{"compound": "Al1 Mn8 Nb1 Zr2", "space_group": "P3m1", "method": "PBE", "ρ_calc [g/cm3]": 7.642, "mean distance to the closest neighbouring atom [Å]": 2.499, "a [Å]": 4.819, "length of lattice vector c [Å]": 8.017, "mean Zr–neighbor distance (16 nearest neighbors) [Å]": 2.903, "mean Nb–neighbor distance (16 nearest neighbors) [Å]": 2.843}
{"compound": "platinum diantimonide", "space_group": "Pnnm", "method": "r2SCAN", "ρ_calc [g/cm3]": 10.19, "energy relative to competing phases [meV/atom]": 7, "energy of cohesion [eV/atom]": 4.11, "D(EF) [per eV per atom]": 0.17, "experimental value": "PtSb2 (Pa-3): density = 10.964 g/cm³ (300 K)"}
{"compound": "Ge1 Li1 O4 Rh1", "space_group": "Imma", "method": "r2SCAN", "ρ_calc [g/cm3]": 5.63, "energy relative to competing phases [meV/atom]": -59, "energy of cohesion [eV/atom]": 4.86, "experimental value": "Ge1 Li1 O4 Rh1 (spinel): density = 5.55 g/cm³ (X-ray density)"}
{"compound": "Cl6 Cr1 Sr2", "space_group": "C2", "method": "r2SCAN+U", "ρ_calc [g/cm3]": 2.54, "energy relative to competing phases [meV/atom]": 53}
{"compound": "Cu1 O3 Sr1", "space_group": "Pm-3m", "method": "r2SCAN", "ρ_calc [g/cm3]": 5.88, "energy of cohesion [eV/atom]": 4.37, "D(EF) [per eV per atom]": 0.506}
{"compound": "forsterite (magnesium orthosilicate)", "method": "r2SCAN", "ρ_calc [g/cm3]": 3.23, "energy relative to competing phases [meV/atom]": -28, "energy of cohesion [eV/atom]": 5.86, "experimental value": "density = 3.22 g/cm³ (olivine)"}
{"compound": "Ge1 Ni3 Zr2", "space_group": "P63/mmc", "method": "r2SCAN", "ρ_calc [g/cm3]": 8.31, "energy relative to competing phases [meV/atom]": 100, "energy of cohesion [eV/atom]": 5.42, "D(EF) [per eV per atom]": 0.76}
{"compound": "Lu1 Nb1 O6 Sr2", "space_group": "I4mm", "method": "r2SCAN", "ρ_calc [g/cm3]": 6.32, "energy relative to competing phases [meV/atom]": 50, "energy of cohesion [eV/atom]": 6.49}
{"compound": "ThNiAsN", "space_group": "P4/nmm", "method": "r2SCAN+rVV10", "ρ_calc [g/cm3]": 9.30, "energy relative to competing phases [meV/atom]": -119, "energy of cohesion [eV/atom]": 6.10, "D(EF) [per eV per atom]": 0.38}
{"compound": "Li1 Mn1 O5 V1", "space_group": "P-6", "method": "r2SCAN+U", "ρ_calc [g/cm3]": 3.17}
{"compound": "SrMg2As2", "space_group": "P-3m1", "method": "r2SCAN+rVV10", "ρ_calc [g/cm3]": 3.84, "energy relative to competing phases [meV/atom]": -130, "energy of cohesion [eV/atom]": 3.50}
{"compound": "C2 Ta1 W1", "space_group": "P63/mmc", "method": "r2SCAN", "ρ_calc [g/cm3]": 15.11, "energy of cohesion [eV/atom]": 8.03, "D(EF) [per eV per atom]": 0.445}
{"compound": "Pd2 Sr1 Tl2", "space_group": "I4/mmm", "method": "r2SCAN", "ρ_calc [g/cm3]": 9.34, "energy of cohesion [eV/atom]": 3.24, "D(EF) [per eV per atom]": 0.38}
{"compound": "F13 Mo3 Sn2", "space_group": "P-1", "method": "PBE", "ρ_calc [g/cm3]": 3.88, "energy relative to competing phases [meV/atom]": 16, "energy of cohesion [eV/atom]": 4.47}
{"compound": "Mo3 S8 Tl1 V1", "space_group": "P63/mmc", "method": "r2SCAN+rVV10", "ρ_calc [g/cm3]": 4.63, "energy relative to competing phases [meV/atom]": 17, "energy of cohesion [eV/atom]": 4.80}
{"compound": "O6 Pr2", "space_group": "R-3c", "method": "r2SCAN", "ρ_calc [g/cm3]": 5.87, "energy relative to competing phases [meV/atom]": 122}
{"compound": "Zn2GeSe4", "space_group": "P-42m", "method": "r2SCAN+rVV10", "ρ_calc [g/cm3]": 5.22, "energy relative to competing phases [meV/atom]": 20, "energy of cohesion [eV/atom]": 3.19}
{"compound": "Bi2 S2 Se1", "space_group": "R3m", "method": "r2SCAN+D4", "ρ_calc [g/cm3]": 6.83, "energy relative to competing phases [meV/atom]": 16}
{"compound": "sodium plumbate", "space_group": "C2/m", "method": "PBE", "ρ_calc [g/cm3]": 6.09, "energy relative to competing phases [meV/atom]": -131, "energy of cohesion [eV/atom]": 3.73}
{"compound": "V2O3F", "space_group": "Cc", "method": "r2SCAN+U+rVV10", "ρ_calc [g/cm3]": 4.55, "energy relative to competing phases [meV/atom]": 3, "D(EF) [per eV per atom]": 0.05, "experimental value": "V2O3F (rutile, P42/mnm): density = 4.57 g/cm³ (X-ray density, X-ray cell)"}
{"compound": "Ru3 Ta1", "space_group": "Pm-3m", "method": "r2SCAN", "ρ_calc [g/cm3]": 13.85, "energy of cohesion [eV/atom]": 6.91, "D(EF) [per eV per atom]": 1.02}
{"compound": "rubidium aluminate", "space_group": "Fd-3m", "method": "PBE", "ρ_calc [g/cm3]": 3.59, "energy of cohesion [eV/atom]": 5.10}
{"compound": "Sb1 Zr1", "space_group": "Fm-3m", "method": "PBE", "ρ_calc [g/cm3]": 7.06, "energy relative to competing phases [meV/atom]": 167, "energy of cohesion [eV/atom]": 5.00, "D(EF) [per eV per atom]": 0.70}
{"compound": "Ni4ZnP3", "space_group": "Pm", "method": "r2SCAN", "ρ_calc [g/cm3]": 6.72, "energy of cohesion [eV/atom]": 4.19, "D(EF) [per eV per atom]": 0.39}
{"compound": "bismuth trifluoride", "space_group": "Fm-3m", "method": "r2SCAN+rVV10", "ρ_calc [g/cm3]": 9.61, "energy relative to competing phases [meV/atom]": 200, "energy of cohesion [eV/atom]": 3.77, "experimental value": "density = 8.3 g/cm³ (cubic, 298 K); BiF3 (phase not stated): cohesive energy = 3.47 eV per atom (heats of formation)"}
{"compound": "Cs4BaU3O12", "space_group": "Im-3", "method": "PBEsol", "ρ_calc [g/cm3]": 7.29}
{"compound": "Be2 Cu1 Ga1 Te4", "space_group": "I-42m", "method": "r2SCAN+rVV10", "ρ_calc [g/cm3]": 5.58, "energy relative to competing phases [meV/atom]": 18, "energy of cohesion [eV/atom]": 3.49}
{"compound": "Pt1 Ra1", "space_group": "Pm-3m", "method": "PBE", "ρ_calc [g/cm3]": 11.42, "energy of cohesion [eV/atom]": 3.97, "D(EF) [per eV per atom]": 0.04}
{"compound": "LaRhH", "space_group": "Cmcm", "method": "r2SCAN+rVV10", "ρ_calc [g/cm3]": 7.68, "energy relative to competing phases [meV/atom]": 184, "energy of cohesion [eV/atom]": 4.68, "D(EF) [per eV per atom]": 0.41}
{"compound": "KPbBi", "space_group": "Imm2", "method": "r2SCAN", "ρ_calc [g/cm3]": 6.91, "D(EF) [per eV per atom]": 0.256}
{"compound": "Li2S", "space_group": "P4/nmm", "method": "r2SCAN", "ρ_calc [g/cm3]": 1.74, "energy relative to competing phases [meV/atom]": 88, "energy of cohesion [eV/atom]": 3.46, "experimental value": "Li2S (Fm-3m): density = 1.64 g/cm³, cohesive energy = 247.9 kcal/mol"}
{"compound": "Li3 S4 V1", "space_group": "I-42m", "method": "r2SCAN", "ρ_calc [g/cm3]": 2.02, "energy relative to competing phases [meV/atom]": 17, "energy of cohesion [eV/atom]": 3.90}